DFT results

Crystal, Symmetry, Method, Result
Ir3NiCa2, "R-3m, No. 166", DFT (r2SCAN), magnitude of ms(Ir) with SOC 0.09 μ_B; total spin magnetic moment with spin-orbit coupling 0.23 μB per formula unit
MnTh2N4, I4/mmm, DFT (r2SCAN), magnitude of ms(Mn) with SOC 2.28 μ_B
Np2OCl8, "Immm, No. 71", r2SCAN+rVV10, magnitude of ms(Np) with SOC 1.73 μ_B
FePbAgF6, "P42nm, No. 102", r2SCAN+U, magnitude of ms(Fe) with SOC 4.08 μ_B
Bi4CoFe3O8(AsO4)4, P-1, r2SCAN+U, magnitude of ms(Co) with SOC 2.03 μ_B; magnitude of ms(Fe) with SOC 3.94 μ_B
RhCo3Hf4, "R-3m, No. 166", DFT (r2SCAN), magnitude of ms(Co) with SOC 1.53 μ_B; magnitude of ms(Rh) with SOC 0.33 μ_B; total spin magnetic moment with spin-orbit coupling 3.82 μB per formula unit
V2IBr5, "P1, No. 1", r2SCAN+U+rVV10, magnitude of ms(V) with SOC 1.81 μ_B
Pa2CrCdO8, "I-4, No. 82", DFT (r2SCAN), magnitude of ms(Cr) with SOC 1.53 μ_B; total spin magnetic moment with spin-orbit coupling 2.00 μB per formula unit
Gd3Cu2CmO8, "P4mm, No. 99", DFT (r2SCAN), magnitude of ms(Gd) with SOC 6.82 μ_B; magnitude of ms(Cu) with SOC 0.45 μ_B; Cm-site μ_spin magnitude (incl. SO coupling) 6.09 μ_B
Hf5TiRh4, P4/mmm, DFT (r2SCAN), magnitude of ms(Ti) with SOC 1.29 μ_B
antiperovskite Fe3SnN, Pm-3m, DFT (r2SCAN), magnitude of ms(Fe) with SOC 2.12 μ_B; total spin magnetic moment with spin-orbit coupling 6.47 μB per formula unit
PaInTl2Te4, "P2/m, No. 10", r2SCAN+rVV10, magnitude of ms(Pa) with SOC 0.69 μ_B
VNiTe4, "C2/m, No. 12", r2SCAN+rVV10, magnitude of ms(V) with SOC 1.77 μ_B
NpCoMg2O6, "R3, No. 146", r2SCAN+U, magnitude of ms(Co) with SOC 2.58 μ_B; magnitude of ms(Np) with SOC 1.07 μ_B; total spin magnetic moment with spin-orbit coupling 3.94 μB per formula unit
Zn2IrRuCo2Ta2, "P-4m2, No. 115", DFT (r2SCAN), magnitude of ms(Ru) with SOC 0.19 μ_B; total spin magnetic moment with spin-orbit coupling 0.13 μB per formula unit
GaYbCsTe3, "Cmcm, No. 63", r2SCAN+rVV10, magnitude of ms(Yb) with SOC 0.15 μ_B; total spin magnetic moment with spin-orbit coupling 0.15 μB per formula unit